Simulation summary

1. orthorhombic WNbTa [Fmm2]: DFT (r2SCAN) magnetic moment 0.00 μB per formula unit
2. tetragonal GaTiLa2O6 [P4/mmm]: DFT-PBE (remark: another spin order may be lower) magnetic moment 0.61 μB per formula unit
3. monoclinic IrCdCl6 [C2]: r2SCAN+rVV10 magnetic moment 1.00 μB per formula unit
4. monoclinic ZrSe2S [P21/m]: r2SCAN+rVV10 magnetic moment 0.00 μB per formula unit
5. Ag2MoO4 [Fddd]: r2SCAN+rVV10 magnetic moment 0.00 μB per formula unit
6. hexagonal AgPd2H2 [P63/mmc]: DFT (r2SCAN) magnetic moment 0.00 μB per formula unit
7. trigonal Ta8Hf3Ba4O23 [P-3m1]: DFT (r2SCAN) magnetic moment 0.00 μB per formula unit
8. UPt4Au [F-43m]: MS1 (remark: other calculations of this phase find no net moment) magnetic moment 1.52 μB per formula unit
9. trigonal Pd3HgTe2 [P-3m1]: r2SCAN+rVV10 magnetic moment 0.00 μB per formula unit
10. monoclinic Mg2CuO3 [C2/m]: hybrid DFT (HSE06) magnetic moment 0.00 μB per formula unit
11. YIn15Sb16 [Cm]: r2SCAN+rVV10 magnetic moment 0.00 μB per formula unit
12. Cs3Mn5O12 [P1]: r2SCAN+U (remark: the magnetic order is undecided) magnetic moment 6.0 μB per formula unit
13. tetragonal CrHf5 [P4/mmm]: PBEsol+SOC (remark: another spin order may be lower) magnetic moment 2.18 μB per formula unit
14. tetragonal Pd8Fe [I4/mmm]: DFT (r2SCAN) magnetic moment 6.28 μB per formula unit
15. niobium iron antimonide half-Heusler: r2SCAN+rVV10 magnetic moment 0.00 μB per formula unit
16. trigonal GeSb3AsTe4 [P3m1]: r2SCAN+rVV10 magnetic moment 0.00 μB per formula unit
17. tetragonal In4AsSe3 [I4/mmm]: r2SCAN+rVV10 magnetic moment 0.00 μB per formula unit
18. tetragonal CuCd4O5 [I4/m]: SCAN+rVV10 (remark: other calculations of this phase find no net moment) magnetic moment 1.05 μB per formula unit
19. cubic ZrCa6O8 [Fm-3m]: hybrid DFT (HSE06) magnetic moment 0.00 μB per formula unit
20. LiHgUCl6 [P312]: r2SCAN+rVV10 magnetic moment 0.00 μB per formula unit
21. CsTm(SO4)2 [P-3m1]: DFT (r2SCAN) (remark: 4f moments left out) magnetic moment 0.00 μB per formula unit
22. monoclinic InRuCa3P4 [Cm]: DFT (r2SCAN) magnetic moment 0.00 μB per formula unit
23. orthorhombic VGeO4 [Cmmm]: DFT-PBEsol (remark: other calculations of this phase find no net moment) magnetic moment 1.0 μB per formula unit
24. CuCdZnF6 [C2/c]: r2SCAN+U magnetic moment 0.00 μB per formula unit
25. monoclinic PaInNa2Te4 [P2/m]: r2SCAN+rVV10 magnetic moment 0.00 μB per formula unit
26. monoclinic WSc2N4 [Cm]: DFT (r2SCAN) magnetic moment 0.00 μB per formula unit
27. orthorhombic AlTh [Cmcm]: DFT (r2SCAN) magnetic moment 0.00 μB per formula unit
28. tetragonal AuNdSb2 [P4/nmm]: r2SCAN+rVV10 (remark: 4f moments left out) magnetic moment 0.00 μB per formula unit
29. orthorhombic Zn4Co2K2O7 [Pnnm]: DFT (r2SCAN) magnetic moment 0.00 μB per formula unit
30. orthorhombic CrBe2ZnN4 [Pmn21]: r2SCAN+rVV10 magnetic moment 0.00 μB per formula unit
31. orthorhombic Ni4CoFe3B4 [Amm2]: vdW-DF-cx (remark: another spin order may be lower) magnetic moment 6.80 μB per formula unit
32. rhombohedral Be21Fe4B3 [R-3m]: DFT (r2SCAN) (remark: the magnetic order is undecided) magnetic moment 3.10 μB per formula unit